r2SCAN+rVV10 predicts that Ba2PtS3 [Immm] has a volume of 26.7 Å³ per atom.
r2SCAN with HSE06 band edges predicts that the point defect F_Se in BaO2Se2SrZn2 [P3m1, trigonal] (Wyckoff position 1a at (0, 0, 0.7), chemical potentials most favourable to the defect) (remark: further charges may be stable) has a formation energy with Fermi level at valence band top (charge +1) of -0.21 eV and a formation energy with Fermi level at valence band top (charge -1) of 4.60 eV.
r²SCAN gives CaPdNpSe3 [P21/m] a plasma frequency of 1.48 eV, a rms Fermi velocity of 3.04 ×10⁵ m/s, a resistivity times mean free path of 86.8 ×10⁻¹⁶ Ω m², a lowest plasma frequency of 0.30 eV, a highest plasma frequency of 2.48 eV and a resistivity times mean free path along best axis of 33.5 ×10⁻¹⁶ Ω m².
DD-RSH-CAM gives the point defect V_Sn in Ba2Sn [Pnma, orthorhombic] (remark: further charges may be stable) a transition level above valence band (+2/+1) of 0.22 eV, a transition level below conduction band (+2/+1) of 0.02 eV, a transition level above valence band (+1/0) of 0.24 eV and a transition level below conduction band (+1/0) of 0.00 eV.
r²SCAN predicts that Ag5AlZn6 [Immm, orthorhombic] has a states at the Fermi level of 0.26 per eV per atom.
r²SCAN gives AgAu2MgZn2 [P-3m1, trigonal] a unscreened plasma energy of free electrons of 8.04 eV, a least unscreened plasma energy over polarisations of 7.36 eV, a lowest plasmon of 11.11 eV, a plasmonic quality −ε1/ε2 at 633 nm of 2.4, a sunlight absorbed by an opaque piece of 17 % and a daylight through a 10 nm film of 32 %.
r²SCAN gives Sc9Sn3C2 [P-3m1] (remark: metallic, and in good metals electrons carry most of the heat) a bulk over shear modulus of 1.65, a longitudinal sound speed of 5.87 km/s, a transverse sound speed of 3.40 km/s, a mean sound speed of 3.77 km/s, a Debye temperature of 414 K and a minimum lattice thermal conductivity of 0.96 W/(m K).
r²SCAN gives Ru2Sb3Te [Pm] an electrons per atom (filled shells, Te 5s) of 1.8, a band centre from the Fermi level (filled shells, Te 5s) of -12.31 eV, an electrons per atom (filled shells, Te 5p) of 4.0 and a band centre from the Fermi level (filled shells, Te 5p) of -4.17 eV.